DFT results

Pb15Tm8CdSb8O48 (space group P1)
functional: r²SCANh
remark: 4f moments left out
total magnetic moment per atom: 0.00 μB per atom

PbWO3(SeO3) (space group P-1)
functional: DFT-r2SCAN
hole effective mass at 18° from the c* axis: 1.4 m₀
effective mass of holes at 4° to the b-axis: 2.5 m₀
m_h at 18° to [100]: 9.6 m₀

C11H11AgN2O3S (space group P-1)
functional: r²SCAN+rVV10
elastic tensor component C45: 0.3 GPa
elastic tensor component C46: 2.2 GPa
elastic tensor component C56: 5.1 GPa

Ba2GaAl3S8 (space group Pm)
functional: DFT-r2SCAN
reflectance at a wavelength of 58.4 nm from time-dependent density functional theory: 8 %
reflectance at a wavelength of 30.4 nm from time-dependent density functional theory: 0.28 %
TD-DFT optical penetration depth δ_p at λ = 58.4 nm: 13.6 nm
TD-DFT optical penetration depth δ_p at λ = 30.4 nm: 144.0 nm

Fe2Pd3Ni (space group C2/m)
functional: SOGGA11
V/N: 14.0 Å^3/atom

BaGdO3 (space group Imma)
functional: DFT-r2SCAN
ρλ product along the least favorable axis: 28.2 ×10⁻¹⁶ Ω m²
degree of spin polarization of the current: 100 %

Bi3SBr7 (space group P3m1)
functional: r²SCAN+rVV10
conduction-band effective mass: 0.49 m₀

α-magnesium orthogermanate, In on the Ge site
functional: r²SCAN, against HSE06's band edges
E_A − E_V: 2.10 eV
trap depth of the deepest defect level, relative to the nearest band edge: 2.10 eV